Simulation summary

compound	method	remark	barrier height ΦBn [eV]	barrier height ΦBp [eV]
Mo3Si/Si(100) metal-semiconductor junction, with Ge segregated at the interface	r²SCAN with HSE06 band edges	this method failed its lab check	0.60	0.52
Nb3Pt/H-terminated diamond(110) metal-semiconductor junction	r²SCAN with HSE06 band edges	this method failed its lab check	4.82	0.48
P4/mmm MnAl(201) on Fm-3m K2Se(110), fit 2	r²SCAN+rVV10 with HSE06 band edges	this method failed a lab check: a barrier's change between two metals on one substrate	0.226	2.73
Y5Sn3/GaP(100) metal-semiconductor junction	r²SCAN with HSE06 band edges	this method failed its lab check	0.90	1.33
VPt3/c-BN(001) metal-semiconductor junction	r²SCAN with HSE06 band edges	this method failed its lab check	3.31	2.48
Fm-3m NdTe(100) on an I-42d CuInTe2(110) substrate, fit 2	r²SCAN+rVV10 with HSE06 band edges	this method failed a lab check: a barrier's change between two metals on one substrate; 4f levels left out	0.0674	0.764
monolayer InSe on Re(10-10)	r²SCAN+rVV10 with HSE06 band edges	the sheet didn't stay whole; this method failed a lab check: a barrier's change between two contacts, against spectra	1.025	1.387
NbNi3/SiGe(110) metal-semiconductor junction	r²SCAN with HSE06 band edges	this method failed its lab check	0.64	0.40